CeNaSiS4 (P2_1/m, no. 11) was studied in r²SCAN, where its electron DOS effective mass equals 18 m_0, its CB effective density of states at 300 K equals 1.9e+21 per cm³, its separation between the lowest conduction band and the next one of the same spin equals 0.01 eV, its hole DOS mass m_dh equals 23 m_0, its effective density of states in the valence band at 300 K equals 2.8e+21 per cm³ and its splitting between the top valence band and the next same-spin band equals 0.03 eV. Within r²SCAN, PbZn6S7 (R3m) is found to have a density of 4.609 g/cm³, a mean NN distance of 2.365 Å, a cell length a of 3.844 Å, a cell length c of 69.61 Å and an average of the 4 shortest interatomic distances from the Pb site of 2.811 Å. Within r2SCAN+U+rVV10, C10H26Cu3N4O20 (P-1, no. 2) is found to have an energy above the ground-state hull of 123 meV/atom and a density of 2.11 g/cm³. Within BEEF-vdW, ordered Mg0.5Hg0.25Zn0.25S (R3m, no. 160) (R3m-ordered, unlike-pair fraction 10%) (remark: doubtful: it includes the strain energy of another functional's geometry) is found to have an energy measured from that of the R3m ordering with an unlike-pair fraction of 20% of -0.349 meV/atom. Within optB88-vdW, AlTa2Se2 (R-3m, no. 166) is found to have a calculated E_g of 0.0 eV. Within r2SCAN+rVV10, C4H10Co2Cs2O12P4 (P2_1/c, no. 14) is found to have a net magnetization of 0.0 μB per atom. InAlS3 (C2/m) was studied in r2SCAN+D3(BJ)-ATM, where its directionally averaged hole effective mass (harmonic mean) equals 2.401 m_0. Within r²SCAN, TaSrO3 (Pnma, no. 62) is found to have an interband ε_2 at 0.5 eV of 0.90, an interband ε_2 at 0.75 eV of 0.28, an interband ε_2 at 1 eV of 0.12, an interband ε_2 at 1.25 eV of 0.07, an interband ε_2 at 1.5 eV of 0.06 and an interband ε_2 at 2 eV of 0.11.